Simulation summary

| Compound | Space group | Theory | Remark | Result |
|---|---|---|---|---|
| Na2Te | P4/nmm | SevenNet-l3i5 (machine-learned potential) | - | unit cell volume 182.3 Å³; number of formula units Z 2 |
| UPS | I4mm | DFT (PBE) | - | unit cell volume 453.1 Å³; number of formula units Z 8 |
| Rh3Dy3Li | R-3 | DFT (PBE) | - | volume of the unit cell (hexagonal axes, 42 atoms) 825.3 Å³ |
| Rh2O3 | R-3c | DFT (r2SCAN) | - | unit cell volume (hexagonal axes) 317.4 Å³; number of formula units Z 6 |
| NaCl-type LaSb | - | DFT (PBEsol) | - | cell volume V (Z = 4) 268.3 Å³ |
| Fe4MgP2 | Pnnm | DFT (r2SCAN) | - | volume of the unit cell 176.5 Å³; number of atoms in the cell 14; volume per atom 12.61 Å³ |
| LiAsF6 | R-3 | DFT (PBEsol) | doubtful | volume of the conventional unit cell (hexagonal axes, 24 atoms) 294.1 Å³ |
| AlY2Si2 | Immm | vdW-DF3-opt1 | - | unit-cell volume 200.2 Å³; number of atoms in the cell 10; volume per atom 20.02 Å³ |
| InAgBr2I2 | P2/m | MACE-MPA-0+D3(BJ) (machine-learned potential) | - | conventional cell volume (Z = 1) 188.8 Å³; volume per atom 31.47 Å³ |
| Bi2Pb4PN | Amm2 | PET-MAD-S 1.6 (machine-learned potential) | - | unit cell volume 439.1 Å³; number of formula units Z 2 |
| CuAu-I ordered InGaAs2 | P-4m2 | B3LYP | - | conventional cell volume 107.2 Å³; number of formula units Z 1 |
| Pd2Ti | Fmmm | DFT (r2SCAN) | - | unit cell volume (12 atoms) 182.7 Å³ |
| Al4InBP6 | P3m1 | DFT (PBEsol) | - | unit cell volume 237.2 Å³; number of atoms in the cell 12 |
| Sc2LuTe2Br5 | P-1 | r2SCAN+D4 | - | unit cell volume (Z = 2) 682.2 Å³ |
| ZnSn3O4 | Pmm2 | MACE-MPA-0+D3(BJ) (machine-learned potential) | - | unit cell volume 143.9 Å³; number of atoms in the cell 8; volume per atom 17.98 Å³ |
| MnTi7Ta4Hf4 | P-43m | OFR2 | - | unit cell volume (Z = 1) 283.9 Å³; volume per atom 17.74 Å³ |